When Cs2SF6 (Fm-3m) is calculated with DFT-r2SCAN, the unit cell volume (Z = 4) is 730.1 Å³.
When ordered Ge0.625Si0.375 (P3m1) is calculated with DFT-PBEsol, the unit cell volume (8 atoms) is 174.3 Å³.
When Hf2Si3Bi2 (Pmmn) is calculated with r2SCAN+rVV10, the unit cell volume (Z = 2) is 305.1 Å³.
We ran DFT-PBEsol on CaGa2 (P63/mmc) and found that its unit cell volume is 122.5 Å³ and its number of formula units Z is 2.
When RaLaCuSe3 (Cmcm) is calculated with DFT-r2SCAN, the unit cell volume is 697.9 Å³, the number of atoms in the cell is 24 and the volume per atom is 29.08 Å³.
When RbBr2 (C2/m) is calculated with r2SCAN+rVV10, the conventional cell volume is 413.3 Å³ and the number of atoms in the cell is 12.
When AgMnSe2 (P-3m1) is calculated with DFT-r2SCAN, the unit cell volume (4 atoms) is 81.22 Å³.
When SrCl2 (P-421m) is calculated with r2SCAN+rVV10, the unit-cell volume (12 atoms) is 333.6 Å³.
We ran DFT-PBEsol on MgCdHg8Se10 (P3m1) and found that its conventional cell volume is 574.2 Å³ and its number of atoms in the cell is 20.
We ran DFT-r2SCAN on tetragonal PbTiO3 and found that its volume of the conventional unit cell is 66.22 Å³ and its number of formula units Z is 1.
We ran r2SCAN+rVV10 on CsLi2Br3 (Immm) and found that its volume of the conventional unit cell is 339.8 Å³, its number of atoms in the cell is 12 and its volume per atom is 28.32 Å³.
We ran vdW-DF2 on Cd4Zn3S6Se (R3m) and found that its cell volume V (hexagonal axes, 42 atoms) is 1083 Å³.
We ran DFT-r2SCAN on YFeAl (P-62m) and found that its cell volume V is 172.3 Å³ and its number of atoms in the cell is 9.
When chalcopyrite AgAlTe2 is calculated with DFT-PBEsol, the volume of the conventional unit cell is 478.5 Å³ and the number of formula units Z is 4.
When K3Ba2La3Pt4Zn4C12 (P-3m1) is calculated with r2SCAN+rVV10, the conventional cell volume (28 atoms) is 572.6 Å³.
When Zn4Hg4TeSSe6 (Pm) is calculated with MACE-MPA-0 (machine-learned potential), the cell volume is 438.7 Å³ and the number of atoms in the cell is 16.
When chalcopyrite AgInS2 (I-42d) is calculated with DFT-PBEsol, the unit cell volume (Z = 4) is 381.6 Å³.
When Sn3Ge7Si2 (Cm) is calculated with optB88-vdW, the volume of the unit cell (24 atoms) is 632.7 Å³.
When Sc2HfO5 (Cmc21) is calculated with WC, the unit cell volume is 425.1 Å³ and the number of formula units Z is 4.
When Ga4BN2As3 (R3m) is calculated with DFT-PBEsol, the volume of the unit cell (hexagonal axes, Z = 3) is 503.0 Å³ and the volume per atom is 16.77 Å³.
When Zr3RuPd2Al3 (P-62m) is calculated with DFT-r2SCAN, the conventional cell volume is 158.6 Å³, the number of formula units Z is 1 and the volume per atom is 17.62 Å³.
When In2AlAs3 (P-3m1) is calculated with DFT-PBEsol, the unit cell volume is 126.5 Å³ and the number of atoms in the cell is 6.
We ran DFT-r2SCAN on MgZrF6 (R-3) and found that its conventional cell volume (hexagonal axes) is 362.9 Å³ and its number of atoms in the cell is 24.
When Y2C electride (R-3m) is calculated with RPBE, the unit cell volume (hexagonal axes) is 213.0 Å³ and the number of atoms in the cell is 9.